First-principles data

* Mn3O4 (I41/a): r2SCAN+U shifted to the HSE06 gap onset of direct absorption at 1 per μm 2.99 eV, calculated onset above band gap 0.12 eV, onset of direct absorption at 10 per μm 3.17 eV, direct absorption at 589 nm 0.00 per μm, efficiency of an ideal solar cell 0.5 μm thick by direct absorption 4.5 %
* CsKTeO3 (P-3m1): r2SCAN shifted to the HSE06 gap onset of direct absorption at 1 per μm 4.84 eV, calculated onset above band gap 0.16 eV, onset of direct absorption at 10 per μm 4.88 eV, direct absorption at 589 nm 0.00 per μm, efficiency of an ideal solar cell 0.5 μm thick by direct absorption 0.0 %
* KLi2CeI6 (R3): r2SCAN+U shifted to the HSE06 gap onset of direct absorption at 1 per μm 4.64 eV, calculated onset above band gap 0.49 eV, onset of direct absorption at 10 per μm 5.55 eV, direct absorption at 589 nm 0.00 per μm, efficiency of an ideal solar cell 0.5 μm thick by direct absorption 0.0 %
* C28H16Br4N4 (P-1): r2SCAN+rVV10 shifted to the HSE06 gap onset of direct absorption at 1 per μm 2.79 eV, calculated onset above band gap 0.16 eV, onset of direct absorption at 10 per μm 2.91 eV, direct absorption at 589 nm 0.00 per μm, efficiency of an ideal solar cell 0.5 μm thick by direct absorption 6.8 %
* lead titanate (PbTiO3) (P2_1/m): r2SCAN+rVV10 shifted to the HSE06 gap onset of direct absorption at 1 per μm 4.33 eV, onset of direct absorption at 10 per μm 4.42 eV, direct absorption at 589 nm 0.00 per μm
* BaTiOF4 (Pbcm): r2SCAN shifted to the HSE06 gap onset of direct absorption at 1 per μm 5.19 eV, calculated onset above band gap 0.00 eV, onset of direct absorption at 10 per μm 5.19 eV, direct absorption at 589 nm 0.00 per μm, efficiency of an ideal solar cell 0.5 μm thick by direct absorption 0.0 %
* Ni2Pt3O8 (C2/m): r2SCAN+U shifted to the HSE06 gap onset of direct absorption at 1 per μm 2.97 eV, calculated onset above band gap 0.19 eV, onset of direct absorption at 10 per μm 3.49 eV, direct absorption at 589 nm 0.00 per μm, efficiency of an ideal solar cell 0.5 μm thick by direct absorption 4.6 %
* Cs3RbTl2Br6 (C2/m): r2SCAN+rVV10 shifted to the HSE06 gap onset of direct absorption at 1 per μm 4.68 eV, calculated onset above band gap 0.20 eV, onset of direct absorption at 10 per μm 5.07 eV, direct absorption at 589 nm 0.00 per μm, efficiency of an ideal solar cell 0.5 μm thick by direct absorption 0.0 %
* C9H10Cl2N2 (P-1): r2SCAN+rVV10 shifted to the HSE06 gap onset of direct absorption at 1 per μm 3.25 eV, calculated onset above band gap 0.01 eV, onset of direct absorption at 10 per μm 3.61 eV, direct absorption at 589 nm 0.00 per μm, efficiency of an ideal solar cell 0.5 μm thick by direct absorption 2.5 %
* Cs3Li2UBr9 (P-3m1): r2SCAN+U shifted to the HSE06 gap onset of direct absorption at 1 per μm 3.73 eV, calculated onset above band gap 0.80 eV, onset of direct absorption at 10 per μm 5.01 eV, direct absorption at 589 nm 0.00 per μm, efficiency of an ideal solar cell 0.5 μm thick by direct absorption 1.1 %
* FrHg3Cl7 (C2/m): r2SCAN+rVV10 shifted to the HSE06 gap onset of direct absorption at 1 per μm 3.67 eV, calculated onset above band gap 0.22 eV, onset of direct absorption at 10 per μm 4.24 eV, direct absorption at 589 nm 0.00 per μm, efficiency of an ideal solar cell 0.5 μm thick by direct absorption 0.7 %
* SrPaCl6 (C2/m): r2SCAN+rVV10 shifted to the HSE06 gap onset of direct absorption at 1 per μm 4.58 eV, calculated onset above band gap 1.29 eV, onset of direct absorption at 10 per μm 6.51 eV, direct absorption at 589 nm 0.00 per μm, efficiency of an ideal solar cell 0.5 μm thick by direct absorption 0.2 %
* KCuCrF6 (P2_1/c): r2SCAN+U shifted to the HSE06 gap onset of direct absorption at 1 per μm 4.11 eV, calculated onset above band gap 0.00 eV, onset of direct absorption at 10 per μm 4.73 eV, direct absorption at 589 nm 0.00 per μm, efficiency of an ideal solar cell 0.5 μm thick by direct absorption 0.0 %
* Pr(ClO3)3·2H2O (P2_12_12_1): r2SCAN+rVV10 shifted to the HSE06 gap (remark: 4f levels left out) onset of direct absorption at 1 per μm 7.01 eV, calculated onset above band gap 0.04 eV, onset of direct absorption at 10 per μm 7.32 eV, direct absorption at 589 nm 0.00 per μm, efficiency of an ideal solar cell 0.5 μm thick by direct absorption 0.0 %
* Fe4OF6 (P4_2/nmc): r2SCAN+U shifted to the HSE06 gap onset of direct absorption at 1 per μm 3.82 eV, calculated onset above band gap 0.71 eV, onset of direct absorption at 10 per μm 5.21 eV, direct absorption at 589 nm 0.00 per μm, efficiency of an ideal solar cell 0.5 μm thick by direct absorption 0.4 %
* Pu2H2I3Br (P3m1): r2SCAN+rVV10 shifted to the HSE06 gap onset of direct absorption at 1 per μm 2.90 eV, calculated onset above band gap 0.14 eV, onset of direct absorption at 10 per μm 3.01 eV, direct absorption at 589 nm 0.00 per μm, efficiency of an ideal solar cell 0.5 μm thick by direct absorption 4.9 %
* magnesium pyroborate (Mg2B2O5) (P2_1/c): r2SCAN shifted to the HSE06 gap onset of direct absorption at 1 per μm 7.41 eV, calculated onset above band gap 0.20 eV, onset of direct absorption at 10 per μm 8.78 eV, direct absorption at 589 nm 0.00 per μm, efficiency of an ideal solar cell 0.5 μm thick by direct absorption 0.0 %
* ScInCrF6 (C2): r2SCAN+U shifted to the HSE06 gap onset of direct absorption at 1 per μm 4.23 eV, calculated onset above band gap 0.12 eV, onset of direct absorption at 10 per μm 5.89 eV, direct absorption at 589 nm 0.00 per μm, efficiency of an ideal solar cell 0.5 μm thick by direct absorption 0.0 %
* zirconia (ZrO2) (Pnma): r2SCAN shifted to the HSE06 gap onset of direct absorption at 1 per μm 6.19 eV, calculated onset above band gap 0.38 eV, onset of direct absorption at 10 per μm 6.33 eV, direct absorption at 589 nm 0.00 per μm, efficiency of an ideal solar cell 0.5 μm thick by direct absorption 0.0 %
* CsCaCuBr4 (P21/m): r2SCAN+rVV10 shifted to the HSE06 gap onset of direct absorption at 1 per μm 4.46 eV, calculated onset above band gap 0.34 eV, onset of direct absorption at 10 per μm 5.29 eV, direct absorption at 589 nm 0.00 per μm, efficiency of an ideal solar cell 0.5 μm thick by direct absorption 0.0 %
* Na2SrP2S6·8H2O (C2/c): r2SCAN+rVV10 shifted to the HSE06 gap onset of direct absorption at 1 per μm 4.70 eV, calculated onset above band gap 0.18 eV, onset of direct absorption at 10 per μm 4.98 eV, direct absorption at 589 nm 0.00 per μm, efficiency of an ideal solar cell 0.5 μm thick by direct absorption 0.0 %
* Rb3PaS4 (Cmmm): r2SCAN+rVV10 shifted to the HSE06 gap onset of direct absorption at 1 per μm 3.02 eV, calculated onset above band gap 0.29 eV, onset of direct absorption at 10 per μm 3.49 eV, direct absorption at 589 nm 0.00 per μm, efficiency of an ideal solar cell 0.5 μm thick by direct absorption 3.9 %
* RbNaPbCl6 (P312): r2SCAN+rVV10 shifted to the HSE06 gap onset of direct absorption at 1 per μm 3.17 eV, calculated onset above band gap 0.17 eV, onset of direct absorption at 10 per μm 3.31 eV, direct absorption at 589 nm 0.00 per μm, efficiency of an ideal solar cell 0.5 μm thick by direct absorption 3.0 %
* Rb2Cd2TeO6 (C2/m): r2SCAN shifted to the HSE06 gap onset of direct absorption at 1 per μm 4.24 eV, calculated onset above band gap 0.93 eV, onset of direct absorption at 10 per μm 4.87 eV, direct absorption at 589 nm 0.00 per μm, efficiency of an ideal solar cell 0.5 μm thick by direct absorption 0.2 %